We ran r2SCAN on chalcopyrite BeSnAs2 (I-42d) and found that its cell volume (Z = 4) is 355.8 Å³.
When Si2SnGe (P4/mmm) is calculated with PET-OMAD-S (machine-learned potential), the volume of the unit cell is 78.56 Å³ and the number of atoms in the cell is 4.
When Ta2NaH7 (Cmcm) is calculated with PBE, the conventional cell volume is 324.4 Å³ and the number of formula units Z is 4.
When Cs2K2OI2 (I4/mmm) is calculated with MS-B86bl, the volume of the conventional unit cell (14 atoms) is 637.4 Å³.
We ran HSE06+D3 on AlGaSe2 (P-3m1) and found that its unit-cell volume is 189.5 Å³ and its number of formula units Z is 2.
When AlPtV6 (Pm-3) is calculated with r2SCAN, the unit cell volume (Z = 1) is 109.0 Å³.
When MnLiSiO4 (Imma) is calculated with r2SCAN, the volume of the conventional unit cell (Z = 4) is 254.0 Å³.
When Sc3YTe2 (C2/m) is calculated with r2SCAN+rVV10, the unit cell volume is 618.0 Å³ and the number of formula units Z is 4.
When Ag3NiF6 (P21/c) is calculated with r2SCANh, the cell volume (20 atoms) is 266.2 Å³ and the volume per atom is 13.31 Å³.
When PbInAu4Sb2 (Fmmm) is calculated with PET-OMat-S (machine-learned potential), the unit cell volume (32 atoms) is 785.7 Å³ and the volume per atom is 24.55 Å³.
We ran r2SCAN+rVV10 on N2H8TiP4O13 (P-1) and found that its unit cell volume is 575.1 Å³, its number of atoms in the cell is 56 and its volume per atom is 10.27 Å³.
When GaB3P4 (P-43m) is calculated with AM05, the cell volume V (Z = 1) is 109.8 Å³.
We ran r2SCAN on Au8Ca3Sb (R3m) and found that its volume of the unit cell (hexagonal axes) is 760.3 Å³ and its number of formula units Z is 3.
When K3Ba2La3Pt4Zn4C12 (P3m1) is calculated with r2SCAN+rVV10, the unit-cell volume (Z = 1) is 572.9 Å³.
When InTlF4 (Cmcm) is calculated with HSE06, the unit-cell volume is 455.0 Å³ and the number of formula units Z is 4.
We ran PBEsol on AlMo2TiN4 (P3m1) and found that its unit cell volume is 91.71 Å³ and its number of formula units Z is 1.